## MnP-type molybdenum monoarsenide [Pnma]
r2SCAN, intrinsic part, bands filled at 300 K results
r²SCAN intrinsic SHC for a spin current polarized along its flow direction: 106 ħ/e S/cm
spin-Hall conductivity (SHC) at the r²SCAN level: -99 ħ/e S/cm